Within DFT-PBEsol, Hf3GeO8 (space group P-4m2, No. 115) is found to have a conventional cell volume of 127.6 Å³ and a number of formula units Z of 1.